Computed values

Crystal	Space group	Theory	Result
Zr2B2C	R-3m	PBE	unit cell volume (hexagonal axes) 171.2 Å³; number of atoms in the cell 15
Sb2TeSe5	Cmcm	r²SCAN+D4	unit cell volume (32 atoms) 1031 Å³
Ti2MoCu	P4/mmm	HSE03+SOC	unit cell volume 60.71 Å³; number of formula units Z 1; volume per atom 15.18 Å³
magnesium cadmium mercury sulfide Mg2CdHg2S5	I-4m2	PBE+D3	unit cell volume (20 atoms) 491.4 Å³